Computed values

At the r²SCAN level, Na₄KCs₃Se₄ in #215 shows a volume of the unit cell of 460.2 Å³ and a number of formula units Z of 1. At the r²SCAN level, Al₂Ta in #65 shows a volume of the unit cell (12 atoms) of 191.0 Å³. According to r²SCAN, ordered Hg₀.₇₅Cd₀.₂₅ in #176 has a volume of the unit cell (8 atoms) of 201.0 Å³ and a volume per atom of 25.12 Å³. At the PET-MAD-S 1.6 (machine-learned potential) level, InSc₃N₄ in #139 shows a volume of the unit cell of 186.6 Å³, a number of formula units Z of 2 and a volume per atom of 11.66 Å³. According to r²SCAN, KLiP2O6 in P21 has a volume of the unit cell of 284.8 Å³ and a number of atoms in the cell of 20. According to GGA-PBEsol, CuPt-ordered InGaSb2 in R3m has a volume of the unit cell (hexagonal axes) of 379.2 Å³ and a number of formula units Z of 3. At the HSE12s level, Mg4IrNiIn2 in P-6m2 shows a volume of the unit cell (8 atoms) of 150.8 Å³. At the SevenNet-0 (machine-learned potential) level, Al₂Ga₂InSb₅ in #160 shows a volume of the unit cell (hexagonal axes) of 942.1 Å³ and a number of formula units Z of 3. According to PET-OMAD-S+D3(BJ) (machine-learned potential), sodium indium tungstate in #3 has a volume of the unit cell of 143.4 Å³ and a number of atoms in the cell of 12. At the HISS level, Ga₅N₃P₂ in #160 shows a volume of the unit cell (hexagonal axes) of 430.3 Å³ and a number of atoms in the cell of 30. According to r²SCAN, RbLuF4 in Cmcm has a volume of the unit cell of 470.4 Å³, a number of atoms in the cell of 24 and a volume per atom of 19.60 Å³. At the PET-OMat-S (machine-learned potential) level, Al₂CuAg in #160 shows a volume of the unit cell (hexagonal axes, 12 atoms) of 186.0 Å³. According to r²SCAN, MgTeO4 in Cmcm has a volume of the unit cell of 317.3 Å³ and a number of atoms in the cell of 24. At the r²SCAN level, Cd₂SiSeF₆ in #122 shows a volume of the unit cell of 614.0 Å³, a number of formula units Z of 4 and a volume per atom of 15.35 Å³. According to r2SCAN+rVV10, La₆CaSe₈ in #225 has a volume of the unit cell of 1774 Å³, a number of formula units Z of 4 and a volume per atom of 29.56 Å³. According to GGA-PBEsol, CoAl in Pmmn has a volume of the unit cell of 47.34 Å³, a number of formula units Z of 2 and a volume per atom of 11.84 Å³.